Crystal & Symmetry & Case & Functional & me* [m_e] & measured \\
\hline
AlIn2N3 & P3m1 & ε_[0001] = +1.5%, uniaxial & LDA & 0.08 & - \\
In2O3 & Pnma & - & r2SCAN & 0.15 & In2O3 (Ia-3): electron mass = 0.3 m_e (crystalline) \\
Sn2FeF6 & P21/c & - & r²SCAN+U & 1.30 & - \\
ScGe2SbSe4S & Cm & - & LDA & 0.23 & - \\
Hg2Be3Se3Te2 & Cm & - & HISS+SOC & 0.19 & - \\
Al2CuKSe4 & I-4 & - & r2SCAN & 0.19 & - \\
SnPbRb2O4 & Pmn21 & - & r2SCAN & 0.77 & - \\
Os2OBr8 & C2/m & - & r²SCAN+rVV10 & 3.20 & - \\